Computed values

DFT-PBE gives W2Ti (I4/mmm) a unit-cell volume (6 atoms) of 96.44 Å³.

DFT-r2SCAN gives MgNi<sub>12</sub>B<sub>5</sub> (Immm) a volume of the conventional unit cell (Z = 2) of 333.7 Å³.

DFT (LDA) gives MnAg (Pm-3m) (remark: not the ground state) a unit cell volume (Z = 1) of 29.87 Å³.

MS0 gives Co2Sn3Pb (Fmm2) a unit cell volume of 438.0 Å³, a number of formula units Z of 4 and a volume per atom of 18.25 Å³.

DFT-r2SCAN gives Mn<sub>3</sub>Ge<sub>5</sub> (P-4n2) a unit-cell volume of 481.6 Å³, a number of atoms in the cell of 32 and a volume per atom of 15.05 Å³.

optB88-vdW gives LaYSbAs (R3m) a unit cell volume (hexagonal axes, 12 atoms) of 358.4 Å³.

PBE+D3(BJ) predicts that antifluorite Na2Se (Fm-3m) has a volume of the unit cell (12 atoms) of 302.6 Å³ and a volume per atom of 25.22 Å³.

optB88-vdW predicts that SnSbF (P-6m2) has a unit cell volume of 66.23 Å³ and a number of formula units Z of 1.

rigid-ion Morse (force field) predicts that Ba<sub>3</sub>ZrTi<sub>2</sub>O<sub>9</sub> (P4/mmm) has a unit cell volume (Z = 1) of 203.0 Å³.

DFT-PBE gives BaCO3 (R3m) a cell volume (hexagonal axes, Z = 3) of 238.0 Å³ and a volume per atom of 15.87 Å³.

MACE-MPA-0 (machine-learned potential) predicts that Ta<sub>4</sub>Pd<sub>3</sub>Pt<sub>3</sub> (Cmmm) has a unit cell volume (Z = 2) of 326.3 Å³.

r2SCAN+rVV10 predicts that KLiCuBr<sub>3</sub> (C2/m) has a unit cell volume of 683.3 Å³ and a number of formula units Z of 4.

DFT-r2SCAN predicts that ordered Pd<sub>4</sub>AuAl<sub>0.5</sub>In<sub>0.5</sub> (P-1) has a unit-cell volume of 186.9 Å³, a number of atoms in the cell of 12 and a volume per atom of 15.57 Å³.

r2SCAN+rVV10 gives NbRuCu (I4mm) a unit cell volume (6 atoms) of 87.44 Å³.

DFT (LDA) gives HfZrTiTe6 (R3) a conventional cell volume (hexagonal axes, Z = 3) of 732.1 Å³ and a volume per atom of 27.12 Å³.

PBEsol+D3(BJ) predicts that AgSn (P2/m) has a conventional cell volume (6 atoms) of 120.8 Å³.